DFT results

Compound  Symmetry  System  measured  Theory  Remark  Result
Mg3As2  Ia-3  O on As's site, site 24d at 0.27 0 0.25, in the growth that favours it most  -  r2SCAN with HSE06 band edges  -  formation energy with the Fermi level at midgap 2.00 eV
C2/m TaSb2(001)/R-3c Al2O3(01-12) stack  -  -  -  r2SCAN+rVV10 with HSE06 band edges  this method failed a lab check: a barrier's change between two metals on one substrate  Φ_Bn 3.49 eV; Φ_Bp 4.71 eV
Y-Sc-Au compound YSc2Au  #71  -  -  DFT-r2SCAN  -  ε_2 at 3 eV excluding the intraband (Drude) term 7.3; ε_2 at 5 eV excluding the intraband (Drude) term 4.5
K2NiF4-type SnBa2O4  -  -  -  DFT-PBEsol  -  softest optical mode frequency at q = 0 (negative if unstable) 86.73 cm⁻¹; κ_l,avg (300 K) 4.557 W m⁻¹ K⁻¹; c-axis lattice thermal conductivity at 300 K 3.930 W m⁻¹ K⁻¹; isotopically pure lattice thermal conductivity κ_pure at 300 K, averaged over x, y and z 4.576 W m⁻¹ K⁻¹
rubidium yttrium scandium telluride Rb2YScTe4  #10  vacant tellurium site (Va_Te), Wyckoff position 2n (0.28, 0.5, 0.31)  -  DD-RSH-CAM  further charges may be stable  (2+/1+) charge transition level above the VBM 1.36 eV; (2+/1+) charge transition level below the CBM 0.83 eV
GdNi4B  P6/mmm  -  saturation moment per atom = 1.23 μB  DFT-r2SCAN  -  net magnetization 1.11 T; DOS spin polarization at E_F 8 %
CdZn3Se4  Amm2  -  -  AM05  -  ΔE_f -0.59 eV atom⁻¹
MnSO3  #148  -  -  r2SCAN+U  -  T_N 30 K; magnetic transition temperature (MFA) 44 K; Weiss temperature -45 K; total magnon bandwidth W_mag 4.5 meV; fastest spin-wave speed 1.7 km/s